Calculations on Ta₄FeC₂ [Cmcm] with r2SCAN meta-GGA yield an energy above hull (E_hull) of 104 meV/atom, an E_coh of 7.88 eV atom⁻¹, a DOS at the Fermi level of 0.42 per eV per atom, a bare Sommerfeld coefficient of 6.93 mJ/(mol K²), a ρ of 14.35 g/cc and a formation energy per atom including spin-orbit coupling of -0.499 eV atom⁻¹.